Computed values

- Ca3LaGe4 [Pmm2]: a learned potential, on slabs that it relaxed and DFT didn't ⟨γ⟩_Wulff (MLIP-relaxed slabs, not DFT-relaxed) 0.77 J/m2, percentage area of the dominant form in the equilibrium habit, from slabs optimised with a machine-learned interatomic potential and not DFT 55 %, flatness of the equilibrium crystal shape from slabs relaxed with a machine-learning potential rather than DFT 1.14, elongation of the Wulff construction from slabs optimized with a machine learning interatomic potential but not with DFT 1.21, ECS sphericity from MLFF-relaxed slabs without DFT relaxation 0.87